Crystal  Space group  Functional  Result
Al0.625Ga0.375As0.3125P0.6875/In0.0625Al0.9375As0.1875P0.8125 interface on a (001) GaAs substrate  -  HSE06 + SOC  conduction band lineup (In0.0625Al0.9375As0.1875P0.8125 measured from Al0.625Ga0.375As0.3125P0.6875) -0.181 eV; valence band lineup (Al0.625Ga0.375As0.3125P0.6875 measured from In0.0625Al0.9375As0.1875P0.8125) 0.236 eV; computed Eg(Al0.625Ga0.375As0.3125P0.6875) 1.848 eV; computed Eg(In0.0625Al0.9375As0.1875P0.8125) 1.903 eV
C24H32CuN4O6  P-1  r2SCAN + SOC  orbital moment per Cu atom for M ∥ [0.17 1 −0.42] 0.022 μ_B; orbital moment per Cu atom for M ∥ [1 −0.54 −0.80] 0.022 μ_B